Simulation summary

compound  symmetry  theory  result
Cs2NaGdSb2  Ibam, orthorhombic  HSE06 hybrid DFT  computed smallest direct gap 1.74 eV; computed E_gap with SO coupling 1.69 eV
SrLaMgTaO6  P2_1, monoclinic  HSE06 hybrid DFT  computed smallest direct gap 5.92 eV